Simulation summary

When Rb3Cu2FeCl9 (C2/m) is calculated with r2SCAN+U, the magnetic moment is 0.00 μB/formula unit.

We ran r2SCAN on VLiSe2 (R-3m, rhombohedral) (remark: another spin order may be lower) and found that its magnetic moment is 2.0 μB/formula unit.

When HgCd3Te4 (P-43m) is calculated with r2SCAN+rVV10, the magnetic moment is 0.00 μB/formula unit.

When FeMn3 (P4/mmm, tetragonal) is calculated with r2SCAN, the magnetic moment is 6.2 μB/formula unit.